DFT results

r2SCAN+rVV10 predicts that MgAuTe2 [P-3m1] has a net moment per formula unit of 0.00 μB.
HSE06 hybrid DFT predicts that orthorhombic MoZrO$_{4}$ [No. 65] has a net moment per formula unit of 2.00 μB.
r2SCAN meta-GGA gives Rh5In6 [Immm] a net moment per formula unit of 0.00 μB.
r2SCAN meta-GGA predicts that hexagonal Be$_{5}$Pd [No. 186] has a net moment per formula unit of 0.00 μB.
WC predicts that tetragonal GaNi$_{2}$Co [No. 123] has a net moment per formula unit of 1.93 μB.
r2SCAN meta-GGA predicts that Li5O2Cl [Imm2] has a net moment per formula unit of 0.00 μB.
r2SCAN meta-GGA predicts that monoclinic NbZn$_{15}$O$_{16}$ [No. 8] has a net moment per formula unit of 0.00 μB.
r2SCAN meta-GGA gives monoclinic BiBa$_{2}$SbO$_{6}$ [No. 12] a net moment per formula unit of 0.00 μB.
HSE06 hybrid DFT predicts that monoclinic TcCa$_{2}$SiO$_{6}$ [No. 14] has a net moment per formula unit of 0.00 μB.
TPSS predicts that tetragonal MnHfSr$_{2}$O$_{6}$ [No. 123] (remark: not the ground state) has a net moment per formula unit of 3.09 μB.
HSE06 hybrid DFT predicts that monoclinic GeNb$_{2}$O$_{6}$ [No. 15] has a net moment per formula unit of 0.00 μB.
r2SCAN+U+rVV10 gives Cs2MnInCl6 [R-3m] a net moment per formula unit of 0.00 μB.
HSE06 hybrid DFT predicts that cubic InMn [No. 221] (remark: not the ground state) has a net moment per formula unit of 4.37 μB.
r2SCAN meta-GGA gives monoclinic VCuO$_{2}$F$_{2}$ [No. 14] (remark: another spin order may be lower) a net moment per formula unit of 0.74 μB.
DFT (PBEsol) predicts that tetragonal NiPdCo$_{2}$Fe$_{4}$ [No. 99] (remark: another spin order may be lower) has a net moment per formula unit of 15.31 μB.
r2SCAN meta-GGA gives hexagonal Mn$_{3}$W$_{2}$Ge [No. 194] a net moment per formula unit of 0.00 μB.